Calculated properties

SrInIO6 (P-31c, #163) by r2SCAN → volume of the conventional unit cell (Z = 2) 265.1 Å³